First-principles data

Crystal	Symmetry	Functional	Result	measured
berndtite (tin disulfide)	P-3m1, trigonal	PBE+D3(BJ)	cell length a 3.673 Å; lattice parameter c 5.793 Å; crystal density 4.486 g/cc; mean nearest-neighbor separation 2.586 Å; shortest center-to-vertex distance in the S coordination polyhedron 2.586 Å; d_max from S to its first coordination shell 2.586 Å	a = 3.639, c = 5.884 Å (CdI2 type), density 4.5 g/cm³ (berndtite, synthetic)
cubic cadmium fluoride	-	PBEsol	cell length a 5.396 Å; crystal density 6.358 g/cc; mean nearest-neighbor separation 2.337 Å; shortest center-to-vertex distance in the Cd coordination polyhedron 2.337 Å; d_max from Cd to its first coordination shell 2.337 Å	a = 5.384 Å (before shock compression), density 6.382 g/cm³ (293 K)